Calculated properties

| Formula | Space group | Method | Result |
|---|---|---|---|
| MgTlInZnF6 | F-43m | hybrid DFT (HSE06) | unit-cell volume (Z = 4) 563.7 Å³ |
| CaBe2As2 | P-3m1 | DFT (PBE) | unit-cell volume (Z = 1) 88.90 Å³; volume per atom 17.78 Å³ |
| C2H2BClF3N | P-1 | r²SCAN+D3(BJ)-ATM | unit-cell volume 488.5 Å³; number of formula units Z 4 |
| TiMoN | R3m | PET-OMAD-S (machine-learned potential) | unit-cell volume (hexagonal axes, Z = 3) 106.9 Å³ |
| K2Nb3SbO11 | C2/c | DFT (r2SCAN) | unit-cell volume 848.0 Å³; number of atoms in the cell 68 |
| ScCr2Ge2 | P2/c | DFT (PBE) | unit-cell volume 315.2 Å³; number of formula units Z 4 |
| TlSbF6 | C2/m | DFT (PBEsol) | unit-cell volume (Z = 2) 400.7 Å³ |
| 1T-WS2 | P-3m1 | rev-vdW-DF2 | unit-cell volume (3 atoms) 53.48 Å³; volume per atom 17.83 Å³ |
| Ni2Cu3Al3 | P-62m | DFT (r2SCAN) | unit-cell volume (Z = 1) 98.46 Å³ |
| vanadium(V) oxide | P4/n | r²SCAN+U | unit-cell volume 177.0 Å³; number of atoms in the cell 14 |
| Ga2VO4 | Imma | r²SCANh | unit-cell volume 289.0 Å³; number of formula units Z 4 |
| Ca2Mg3Au9 | C222 | DFT (r2SCAN) | unit-cell volume 544.9 Å³; number of atoms in the cell 28 |